Computed values

| Compound | Space group | Functional | Remark | Result |
|---|---|---|---|---|
| InBPSb | R3m | DFT (PBEsol) | - | unit cell volume (hexagonal axes) 257.7 Å³; number of atoms in the cell 12 |
| K2UBr2Cl4 | C2/m | r2SCAN+U | - | unit cell volume (18 atoms) 607.3 Å³ |
| SrTiO3 | R3m | DFT (LDA) | doubtful | unit cell volume (hexagonal axes, 15 atoms) 173.0 Å³; volume per atom 11.53 Å³ |
| ordered Ca0.5Sr0.5SnO3 | Amm2 | rigid-ion Morse (force field) | - | unit cell volume (20 atoms) 264.2 Å³ |
| ZrNb4C2N3 | R3m | DFT (PBEsol) | - | unit cell volume (hexagonal axes, Z = 3) 329.8 Å³ |
| SnSi5 | P4/nmm | DFT (r2SCAN) | - | unit cell volume 332.6 Å³; number of formula units Z 2 |
| Ti7Ge | Pm-3 | hybrid DFT (HSE06) | - | unit cell volume (8 atoms) 133.7 Å³; volume per atom 16.71 Å³ |
| CrP | Fm-3m | MACE-MPA-0 (machine-learned potential) | - | unit cell volume 107.4 Å³; number of atoms in the cell 8; volume per atom 13.43 Å³ |
| BaSrHfS4 | Cmmm | hybrid DFT (HSE06) | - | unit cell volume (28 atoms) 747.6 Å³; volume per atom 26.70 Å³ |
| In5GaSe3S3 | Cm | r2SCAN+D3(BJ)-ATM | - | unit cell volume 657.3 Å³; number of atoms in the cell 24 |
| Mg2IBr3 | P-3m1 | r2SCAN+rVV10 | - | unit cell volume 345.2 Å³; number of formula units Z 2 |
| wurtzite InAs | P63mc | PBE+D3(BJ) | - | unit cell volume 115.4 Å³; number of atoms in the cell 4 |